[r²SCAN] Ir5Mn3 (Cmmm): conventional cell volume = 220.5 Å³, number of formula units Z = 2, volume per atom = 13.78 Å³
[EAM (force field)] AgMo (R-3m): unit cell volume (hexagonal axes, Z = 3) = 104.4 Å³
[r²SCAN] KIO4 (I41/a): volume of the unit cell (Z = 4) = 412.1 Å³
[GGA-PBE] V4HoB (P6/mmm): volume of the conventional unit cell = 180.1 Å³, number of formula units Z = 2, volume per atom = 15.01 Å³
[HSE12s] Ga3MoZr4 (I4/mcm): unit cell volume = 599.1 Å³, number of formula units Z = 4
[GGA-PBEsol] ordered ZnS0.125Se0.875 (P3m1): unit cell volume (16 atoms) = 351.5 Å³, volume per atom = 21.97 Å³
[r²SCAN] AlB2-type ScB2: volume of the unit cell = 30.13 Å³, number of formula units Z = 1
[PET-MAD-S 1.6 (machine-learned potential)] KCu3S2 (C2/m): unit cell volume = 427.5 Å³, number of formula units Z = 4
[DFT-LDA] rutile HfO2: cell volume = 72.56 Å³, number of atoms in the cell = 6
[GGA-PBEsol] TiHf2C3 (P-3m1): volume of the unit cell = 68.79 Å³, number of formula units Z = 1
[EAM (force field)] Cu4Ag3Ni (P2/m): cell volume = 113.3 Å³, number of formula units Z = 1
[r²SCAN+rVV10] C12H26Cl2N6O12Pd (P-1): conventional cell volume = 505.6 Å³, number of formula units Z = 1, volume per atom = 8.570 Å³
[GGA-PBE] AlGa2Sb3 (Imm2): volume of the conventional unit cell (12 atoms) = 361.0 Å³, volume per atom = 30.08 Å³
[r²SCAN] CsSbSe2 (P21/c): cell volume = 590.2 Å³, number of formula units Z = 4
[r²SCAN] PdNiSi2 (P21): volume of the conventional unit cell (Z = 2) = 101.7 Å³, volume per atom = 12.72 Å³
[GGA-PBE] Ga4AlAs2Sb3 (R3m): unit cell volume (hexagonal axes) = 841.6 Å³, number of formula units Z = 3, volume per atom = 28.05 Å³
[optB88-vdW] CuCoY2C (P4/mmm): conventional cell volume (5 atoms) = 87.51 Å³, volume per atom = 17.50 Å³
[EAM (force field)] Fe14CoPd (Pm-3m): conventional cell volume = 189.1 Å³, number of formula units Z = 1
[PBE+U] Li2ZnV2O7 (P-421m): unit cell volume = 378.5 Å³, number of formula units Z = 2, volume per atom = 15.77 Å³
[SevenNet-l3i5 (machine-learned potential)] DyFeCo4 (P-6m2): volume of the unit cell = 83.60 Å³, number of formula units Z = 1, volume per atom = 13.93 Å³
[r²SCAN+D3(BJ)] NbZrSe4 (P2/m): conventional cell volume (6 atoms) = 140.9 Å³
[r²SCAN] VSbO5 (P-1): unit cell volume = 201.0 Å³, number of atoms in the cell = 14, volume per atom = 14.36 Å³
[r²SCAN] chalcopyrite CuGaTe2 (I-42d): conventional cell volume = 437.2 Å³, number of atoms in the cell = 16
[vdW-DF-C09] CuZn3O4 (Pm-3m): unit-cell volume (8 atoms) = 75.91 Å³, volume per atom = 9.489 Å³
[GFN1-xTB (tight binding)] SnNi8GeSi6 (Amm2) (remark: doubtful: it relaxed to a cell whose proportions differ from the given one's by over 8%): unit cell volume (32 atoms) = 421.9 Å³
[MACE-MPA-0+D3(BJ) (machine-learned potential)] AlInO3 (C2/m): unit cell volume (Z = 4) = 220.2 Å³, volume per atom = 11.01 Å³
[SevenNet-0 (machine-learned potential)] InSiO3 (P-31m): cell volume = 140.2 Å³, number of atoms in the cell = 10, volume per atom = 14.02 Å³
[HSEsol] CdSiAs2 (Pmc21): unit cell volume = 187.3 Å³, number of atoms in the cell = 8
[SevenNet-l3i5 (machine-learned potential)] Ca3AlN3 (Cmcm): unit cell volume = 446.3 Å³, number of formula units Z = 4
[r²SCAN] Re5B6 (P63/mmc): unit cell volume = 222.9 Å³, number of atoms in the cell = 22, volume per atom = 10.13 Å³
[GGA-PBEsol] V2TiSi6 (C222): cell volume V = 231.8 Å³, number of atoms in the cell = 18
[optB86b-vdW] Bi5SbO8(NO3)4 (P2): volume of the unit cell (30 atoms) = 386.7 Å³